Rh-Pd-Sn compound Rh₂PdSn in No. 123 | r²SCAN | bare conduction-electron plasma energy Ep: 4.99 eV | minimum Drude plasma frequency over polarization directions: 4.65 eV | lowest-energy plasmon: 18.71 eV | Q_LSP (−ε′/ε″) at 633 nm: 0.25 | solar absorptance αs (opaque): 37 % | daylight transmission at 10 nm thickness: 19 %
Ir2InGa in P4/mmm, (110) surface, 6.3 Å film | HSE12s+SOC | calculated band gap Eg: 0.00 eV
cesium bismuth beryllium chloride (CsBiBe₂Cl₈) in No. 148 | r2SCAN+rVV10 | 5p orbital population per Cs atom (occupied states): 6.0 | occupied Cs 5p band center relative to the valence band maximum: -5.75 eV | 6s orbital population per Bi atom (occupied states): 2.0 | occupied Bi 6s band center relative to the valence band maximum: -9.24 eV | 6p orbital population per Bi atom (occupied states): 1.8 | 3p orbital population per Cl atom (occupied states): 5.4
barium strontium molybdenum oxide (Ba₂SrMoO₆) in No. 14 | r2SCAN+U | bulk modulus B: 112 GPa
Ir-Zn-In compound Ir₂ZnIn₂ in No. 15 | r²SCAN | Vzz at the Zn nucleus: -11.3 ×10²¹ V/m² | asymmetry parameter of the electric field gradient at Zn: 0.29 | magnitude of e²qQ/h at the Zn site: 33.2 MHz | highest-frequency Zn NQR line: 9.80 MHz | Vzz at the In nucleus: 14.8 ×10²¹ V/m² | asymmetry parameter of the electric field gradient at In: 0.51
potassium copper niobium sulfide (K₂CuNbS₄) in No. 70 | r2SCAN0 | ΔHf: -1.30 eV/atom
zinc scandium gallium oxide (Zn₃ScGaO₆) in No. 160 | r²SCAN | magnitude of e²qQ/h at the Ga site: 14.2 MHz | highest-frequency Ga NQR line: 7.11 MHz
calcium thorium telluride (Ca₂ThTe₄) in No. 65 | r2SCAN+D3(BJ)-ATM (remark: doubtful) | effective mass of electrons: 0.50 m₀
rhodium tin antimonide (Rh₂SnSb) in No. 26 | r2SCAN+rVV10 | net magnetization: 0.00 μB/atom
silver beryllium aluminum oxide (AgBe₃AlO₅) in No. 160 | r²SCAN | D_calc: 4.75 g/cm^3 | E_compound − E_competing phases: 23 meV/atom | cohesion energy: 5.84 eV/atom
lanthanum nickel silicide (La₄NiSi₃) in No. 25, (001) facet, outermost layer La, subsurface Si, Si, La and La and, on the other side, outermost layer La, subsurface Si and Ni | r²SCAN | mean specific surface energy: 0.61 J m-2 | mean direction-averaged surface stress (tensile positive): 1.3 N/m
RbSbSe₂ in No. 2 | r2SCAN+rVV10 | ΔHf: -0.82 eV/atom